{"compound": "Mg2Zn2InNS4", "space_group": "Pca21", "system": "carriers: electrons", "method": "HSE06", "electron mass in HSE06, in the lightest direction [mₑ]": 0.18, "assured density-of-states mass of the electrons in HSE06 [mₑ]": 0.36, "complexity factor of the electrons in HSE06": 1.3, "assured complexity factor of the electrons in HSE06": 1.3, "least vertical distance from the electrons' band to the next, near its edge, in HSE06 [eV]": 1.78, "least vertical distance from the electrons' band to the next, near its edge, in HSE06, up to 5 eV [eV]": 1.78}